Calculated properties

According to SevenNet-l3i5 (machine-learned potential), Ni2CuAl4 in I4/mmm has a wavenumber of the lowest-lying optical phonon at the Brillouin zone centre (negative if imaginary) of 67.28 cm^-1.
According to an optimally tuned hybrid (PBE-based), ordered Mg0.5Hg0.5Te in I-42d has a tuned fraction of short-range exact exchange of 31.2 % and a spread Ω of the Wannier function used in the optimal tuning of 9.57 Å².